crystal & space group & system & functional & remark & formation energy ΔE$_{f}$ with the Fermi level at the center of the bandgap [eV] \\
\hline
NdCuS2 & P21/c & N on S's site, site 4e at 0.09 0.73 0.5, in the growth that favours it most & r²SCAN with HSE06 band edges & - & 2.67 \\
RTP (RbTiO(PO$_{4}$)) & - & H$_{\mathrm{i}}$, defect formation energy minimized over growth conditions & r²SCAN with HSE06 band edges & - & 0.16 \\
SrMg$_{3}$TiN$_{4}$ & I4$_{1}$/a & Ho$_{\mathrm{Sr}}$, defect formation energy minimized over growth conditions & r²SCAN with HSE06 band edges & further charges may be stable & 0.90 \\
ordered Mg$_{0.2}$Cd$_{0.8}$Te & R3m & Mg$_{\mathrm{Cd}}$, lattice site 3a (0 0 0.6), growth environment most favourable for its incorporation & r²SCAN+rVV10 with HSE06 band edges & - & 0.00 \\
post-perovskite MgGeO$_{3}$ & Cmcm & O$_{\mathrm{i}}$, defect formation energy minimized over growth conditions & r²SCAN with HSE06 band edges & - & 3.32 \\
SrAu$_{2}$SnSe$_{4}$ & I222 & Li$_{\mathrm{Sr}}$, defect formation energy minimized over growth conditions & r²SCAN+rVV10 with HSE06 band edges & - & -0.03 \\
BaCu$_{3}$InS$_{4}$ & Ama2 & v$_{\mathrm{S}}$, 4b site (0.25, 0.41, 0.73), under growth conditions most favorable to the defect & r²SCAN with HSE06 band edges & further charges may be stable & 1.56 \\
Zn$_{2}$BeO$_{3}$ & Imm2 & H$_{\mathrm{i}}$, defect formation energy minimized over growth conditions & r²SCAN with HSE06 band edges & - & 0.44 \\
CaZr(SO$_{4}$)$_{3}$ & R3c & La$_{\mathrm{Ca}}$, defect formation energy minimized over growth conditions & r²SCAN with HSE06 band edges & further charges may be stable & 0.21 \\
ferroelectric orthorhombic ZrO$_{2}$ & - & Cl$_{\mathrm{O}}$, lattice site 4a (0.13 0.43 0.36), growth environment most favourable for its incorporation & r²SCAN with HSE06 band edges & further charges may be stable & 0.90 \\
gamma-TeO2 & P212121 & O vacancy, site 4a at 0.23 0.36 0.54, in the growth that favours it most & r²SCAN with HSE06 band edges & further charges may be stable & 1.18 \\
KAgHfTe$_{2}$Se & P2$_{1}$/m & Sr$_{\mathrm{Ag}}$, defect formation energy minimized over growth conditions & r²SCAN+rVV10 with HSE06 band edges & - & 2.57 \\
InGeO$_{3}$ & P-31m & v$_{\mathrm{O}}$, defect formation energy minimized over growth conditions & r²SCAN with HSE06 band edges & - & 1.26 \\
cubic La2O3 & Ia-3 & Mg on La's site, site 8a at 0 0 0, in the growth that favours it most & r²SCAN with HSE06 band edges & - & 1.72 \\
SrCu2GeS4 & P3221 & Cu on Sr's site, in the growth that favours it most & r²SCAN with HSE06 band edges & further charges may be stable & 1.29 \\
ZnSb2O6 & P42/mnm & interstitial O, in the growth that favours it most & r²SCAN with HSE06 band edges & - & 3.75 \\